Task: estimate the r²SCAN result for titanite-type CaAlTaO5.
Answer: electron Fröhlich coupling constant 3.78, polaron binding energy E_pol (electron) 274 meV, Fröhlich electron-phonon coupling parameter for holes 5.71 and mean longitudinal optical phonon energy 68 meV